Simulation summary

Crystal & Symmetry & Theory & Remark & Result \\
\hline
NbNiSi & F-43m & LDA & - & cell volume 172.6 Å³; number of formula units Z 4; volume per atom 14.38 Å³ \\
F6 Mg1 Sn1 Sr1 & Cmc21, #36 & r2SCAN+rVV10 & - & volume of the conventional unit cell 569.9 Å³; number of atoms in the cell 36 \\
ZnAl2GeN4 & I-42m & r2SCAN+rVV10 & - & unit-cell volume (16 atoms) 172.8 Å³ \\
B$_2$SO$_6$ & P2$_1$/c, No. 14 & r2SCAN+rVV10 & - & unit cell volume (36 atoms) 417.6 Å³ \\
ZrTi$_2$Nb$_2$In & P4mm, No. 99 & r2SCAN & - & cell volume (6 atoms) 115.7 Å³ \\
Fe2CoAl4 & I4/mmm & r2SCAN & - & cell volume V (14 atoms) 188.7 Å³; volume per atom 13.48 Å³ \\
Ba$_3$Ca$_3$InBi$_2$ & P$\bar{6}$2m, No. 189 & r2SCAN & - & unit cell volume (9 atoms) 351.4 Å³ \\
CoTe2 & Pnnm & PBEsol & - & unit-cell volume 125.7 Å³; number of formula units Z 2 \\
Cs2TlRhCl6 & Fm-3m & r2SCAN & - & unit-cell volume 1215 Å³; number of atoms in the cell 40 \\
NbBeZnB$_2$ & I$\bar{4}$m2, No. 119 & r2SCAN & - & volume of the unit cell (Z = 2) 98.10 Å³ \\
MnAuPd & I4mm & PBEsol & not the ground state & volume of the conventional unit cell (6 atoms) 91.05 Å³ \\
Ba$_3$CaTe$_4$ & Cmmm, No. 65 & HSE06 & - & unit cell volume 654.1 Å³; number of formula units Z 2 \\
NiRu & P4/mmm, No. 123 & PBEsol & - & cell volume V (Z = 1) 23.85 Å³ \\
Cu & - & optB86b-vdW & - & volume of the conventional unit cell (4 atoms) 46.76 Å³; volume per atom 11.69 Å³ \\
YGa$_4$N$_5$ & R$\bar{3}$m, No. 166 & PBEsol & - & unit cell volume (hexagonal axes) 311.7 Å³; number of formula units Z 3; volume per atom 10.39 Å³ \\
BiCuSe2 & P3m1 & r2SCAN+rVV10 & - & cell volume 96.48 Å³; number of atoms in the cell 4; volume per atom 24.12 Å³ \\